First-principles data

Crystal & Space group & measured & Method & Constant-volume heat capacity at 50 K [J/(mol K)] & Constant-volume heat capacity at 100 K [J/(mol K)] & Constant-volume heat capacity at 200 K [J/(mol K)] & Constant-volume heat capacity at 298 K [J/(mol K)] & Constant-volume heat capacity at 600 K [J/(mol K)] & Constant-volume heat capacity at 1000 K [J/(mol K)] \\
\hline
Ba5B4O10F2 & C2/c & - & DFT (r2SCAN) & 109 & 218 & 317 & 374 & 458 & 496 \\
IO2F & P212121 & - & r2SCAN+rVV10 & 18.4 & 40.8 & 66.0 & 78.8 & 92.8 & 97.2 \\
YPd2Si2 & I4/mmm & - & DFT (r2SCAN) & 32.0 & 71.0 & 103.5 & 114.0 & 122.0 & 123.5 \\
BeHg3S4 & I-42m & - & DFT (r2SCAN) & 70.4 & 112.0 & 160.8 & 179.2 & 193.6 & 197.6 \\
P2TeSe6 & R3 & - & r2SCAN+rVV10 & 90.9 & 145.8 & 189.0 & 205.2 & 219.6 & 222.3 \\
FeCsI3 & C2/c & - & r2SCAN+U+rVV10 & 84.5 & 110.5 & 121.0 & 123.0 & 124.5 & 124.5 \\
Gd2NBr3 & P-1 & - & r2SCAN+rVV10 & 61.2 & 101.4 & 127.2 & 137.4 & 145.8 & 148.2 \\
SrMg14VO16 & Pmmm & - & r2SCAN+U & 32 & 182 & 474 & 614 & 746 & 778 \\
Rb2S3 & Cmc21 & - & r2SCAN+rVV10 & 56.0 & 87.5 & 109.0 & 116.5 & 122.5 & 124.0 \\
Na2TiSi4O11·2H2O & P4212 & - & DFT (r2SCAN) & 62 & 154 & 286 & 367 & 485 & 535 \\
OsAl2 & I4/mmm & - & DFT (r2SCAN) & 8.7 & 28.8 & 54.0 & 63.9 & 71.7 & 73.8 \\
Cs2CdSe2O6 & R-3m & - & DFT (r2SCAN) & 82 & 142 & 197 & 226 & 257 & 268 \\
Ba3Sr9Al4O16F4 & P422 & - & DFT (r2SCAN) & 151 & 385 & 626 & 738 & 850 & 878 \\
La2Pd2O5 & P42/m & - & DFT (r2SCAN) & 34.2 & 83.7 & 151.2 & 183.6 & 212.4 & 219.6 \\
MoPO4 & Cmcm & - & r2SCAN+U & 10.2 & 34.8 & 73.2 & 96.6 & 129.0 & 141.0 \\
CuZrGe2 & P4/nmm & - & DFT (r2SCAN) & 24.8 & 63.6 & 88.0 & 94.4 & 98.4 & 99.2 \\
La3FeGaS7 & P63 & - & DFT (r2SCAN) & 82 & 175 & 253 & 277 & 293 & 298 \\
YbClF & P4/nmm & - & DFT (r2SCAN) & 21.3 & 44.7 & 63.6 & 69.3 & 73.5 & 74.4 \\
Ga2Mo2C & P63/mmc & - & DFT (r2SCAN) & 26.0 & 62.0 & 93.0 & 106.5 & 119.0 & 122.5 \\
Ir3Cr & Pm-3m & - & DFT (r2SCAN) & 24.4 & 63.6 & 88.0 & 94.4 & 98.4 & 99.2 \\
InAuSe2 & P42/m & - & r2SCAN+rVV10 & 48.4 & 74.4 & 91.6 & 96.0 & 98.8 & 99.6 \\
MnGe & P213 & - & DFT (r2SCAN) & 13.4 & 31.6 & 43.8 & 47.0 & 49.2 & 49.6 \\
Pd3P2Se6S2 & P-3m1 & - & r2SCAN+rVV10 & 99 & 191 & 266 & 292 & 315 & 321 \\
Sc2InIrO8 & Cmmm & - & DFT (r2SCAN) & 30 & 90 & 180 & 229 & 277 & 292 \\
double perovskite RuHoBa2O6 & - & - & DFT (r2SCAN) & 49 & 108 & 174 & 206 & 236 & 244 \\
CsZnBP2O8 & P-1 & - & DFT (r2SCAN) & 51 & 94 & 156 & 202 & 274 & 303 \\
C8H4MnO4 & P2/c & - & r2SCAN+rVV10 & 34 & 78 & 138 & 185 & 291 & 352 \\
m-Ni4B3 & - & Ni4B3 (phase not stated): heat capacity 128.12 J/(mol K) (298 K) & DFT (r2SCAN) & 15.4 & 54.6 & 107.8 & 135.1 & 162.4 & 170.1 \\
K2Ni2(SO4)3 & P213 & - & r2SCAN+U & 78 & 169 & 264 & 321 & 410 & 446 \\
CuSi2P3 & Cc & - & DFT (r2SCAN) & 18.0 & 51.6 & 100.2 & 122.4 & 142.2 & 147.0 \\
Cs4CdNi3F12 & R-3m & - & r2SCAN+U & 134 & 270 & 402 & 448 & 486 & 494 \\
AgLa3SiSe7 & P63 & - & DFT (r2SCAN) & 121 & 215 & 269 & 284 & 295 & 298 \\